Simulation summary

| Compound | Space group | Method | Result |
|---|---|---|---|
| MgZn2Al | P4/mmm, #123 | r²SCAN | principal EFG component Vzz at the Mg site 0.08 ×10²¹ V/m²; EFG asymmetry parameter η at the Mg site 0.00; Mg quadrupolar coupling constant CQ (absolute value) 0.399 MHz; highest-frequency Mg NQR line 0.120 MHz; principal EFG component Vzz at the Zn site 0.84 ×10²¹ V/m²; EFG asymmetry parameter η at the Zn site 0.24 |
| Pd4Sn | Fdd2 | r²SCAN | principal EFG component Vzz at the Sn site 5.23 ×10²¹ V/m²; EFG asymmetry parameter η at the Sn site 0.24 |